DFT results

We ran DFT (r2SCAN) on dilute-limit Mn incorporation in Pt$_{7}$Cu (Fm$\bar{3}$m, #225) (remark: it replaces Cu) and found that its heat of solution at saturation is -0.03 eV, its change of volume is 2.3 Å³ per solute atom and its solute moment is 4.2 μB. We ran r2SCAN with HSE06 band edges on P vacancy in BaGe2P2 (P42mc) and found that its unpaired electrons (charge +1) is 0.00, its unpaired electrons (charge 0) is 1 and its unpaired electrons (charge -1) is 0.00. We ran r2SCAN+rVV10 on Tb3NTe3 (P21/c) and found that its bulk over shear modulus is 2.34, its longitudinal sound speed is 3.42 km/s, its transverse sound speed is 1.79 km/s, its mean sound speed is 2.00 km/s, its Debye temperature is 196 K and its minimum lattice thermal conductivity is 0.42 W/(m K). When Ba$_{2}$AmZrO$_{6}$ (P4/mmm, #123) is calculated with DFT (r2SCAN), the electron density of states mass is 9.4 m_e, the effective density of conduction states at 300 K is 7.3e+20 per cm³, the distance to the next conduction band of its spin is 0.02 eV, the hole mass is 1.0 m_e, the hole density of states mass is 3.0 m_e and the effective density of valence states at 300 K is 1.3e+20 per cm³. When ScMo2C2H (P-3m1) (spin-orbit: if heavy) is calculated with r2SCAN with the coupling to phonons, the Sommerfeld coefficient γ in r2SCAN, with any correction for spin-orbit coupling is 10.34 mJ/(mol K²). When SnHg$_{2}$Cd$_{2}$S$_{5}$ (Imm2, #44) is calculated with PET-OMAD-S (machine-learned potential), the lowest optical phonon at the zone centre (negative if imaginary) is -44.13 cm⁻¹. We ran hybrid DFT (HSE06) on BaCoNbO$_{5}$ (C2/c, #15) and found that its theoretical least direct gap is 2.77 eV. When Bi$_{3}$PS$_{3}$ (P2$_{1}$/m, #11) is calculated with r2SCAN+rVV10, the volume is 26 Å³ per atom. We ran DFT (r2SCAN) on MgIrNiGa (F$\bar{4}$3m, #216) and found that its bulk modulus is 171 GPa. When TiNb$_{4}$In (Cmmm, #65) is calculated with DFT (r2SCAN) (remark: the magnetic order is undecided), the net moment is 0.0 μB per atom. When a tungsten atom occupying a tantalum lattice site in AgTaS$_{3}$ (Cmcm, #63) is calculated with r2SCAN with HSE06 band edges, the unpaired electrons (charge +1) is 0.00 and the unpaired electrons (charge 0) is 1. When La2Pd4CuGe3 (P-4m2) is calculated with DFT (r2SCAN), the volume is 19 Å³ per atom. We ran DFT (r2SCAN) on K2TlPuO6 (Fm-3m) (remark: has imaginary modes; without LO-TO splitting) and found that its top optical phonon is 725 cm⁻¹. When Cu$_{2}$Se$_{3}$ (Pbam, #55) (spin-paired calculation) is calculated with r2SCAN+rVV10, the energy of formation is -0.1 eV per atom. We ran DFT (r2SCAN) on FeCo$_{2}$Ni$_{9}$ (P4/mmm, #123) and found that its permittivity at 633 nm (ε1) is -13 and its permittivity at 633 nm (ε2) is 27. When ZnNiF6 (R-3) is calculated with r2SCAN+U, the isochoric specific heat at 298 K is 0.668 J/(g K).